* YbCr2Si2 [I4/mmm, #139]: r2SCAN conventional cell volume 169.3 Å³, number of atoms in the cell 10, volume per atom 16.93 Å³
* TiAg2Ga [P4/mmm, #123]: HSE06 conventional cell volume 68.65 Å³, number of formula units Z 1, volume per atom 17.16 Å³
* MnFe2Pt [I4/mmm, #139]: PBEsol (remark: not the ground state) conventional cell volume 102.2 Å³, number of atoms in the cell 8, volume per atom 12.77 Å³
* InGaCl6 [C2, #5]: HSE06+D3 conventional cell volume 412.8 Å³, number of formula units Z 2
* CsCl-type ZrCo: HSE06 conventional cell volume 34.08 Å³, number of atoms in the cell 2, volume per atom 17.04 Å³
* Cs2SnSb2S6 [P-3, #147]: r²SCAN+rVV10 conventional cell volume 330.7 Å³, number of atoms in the cell 11, volume per atom 30.06 Å³
* Sb4SiSe8 [F-43m, #216]: HSE06 conventional cell volume 1519 Å³, number of formula units Z 4
* Sc12Ti3Fe5Ni3Be [R3m, #160]: r2SCAN conventional cell volume (hexagonal axes, 72 atoms) 1259 Å³